DFT results

| Compound | Space group | Method | Remark | Net magnetic moment [μB per formula unit] |
|---|---|---|---|---|
| tetragonal CeCoIn5 | P4/mmm | r2SCANh | in its own antiferromagnetic order | 0.00 |
| high-temperature BaSiO3 | - | r2SCAN meta-GGA | - | 0.00 |
| Pt3Ga | Cmcm | r2SCAN meta-GGA | - | 0.00 |
| orthorhombic FeCoPtPd | Pmmm | r2SCAN-L | another spin order may be lower | 5.56 |